DFT results

r2SCAN meta-GGA predicts that tetragonal K₅La₄Si₄O₁₆F (space group I-4) (T/K = 600) has a lattice thermal conductivity along the a axis of 1.1 W/(m·K), a κ_L,b of 1.1 W/(m·K) and a κ_L,c of 1.4 W/(m·K).